| Formula | Symmetry | Case | Functional | Result |
|---|---|---|---|---|
| K2HfReO6 | Fm-3m | (210) surface | r2SCAN+rVV10 | vacuum work function 3.21 eV |
| Ra2SrReO6 | R-3 | - | DFT-r2SCAN | principal EFG component Vzz at the Re site -20.9 ×10²¹ V/m²; ηQ(Re) 0.00; magnitude of CQ(Re) 981 MHz; max. NQR freq. (Re) 294 MHz; principal EFG component Vzz at the O site -1.45 ×10²¹ V/m²; ηQ(O) 0.79 |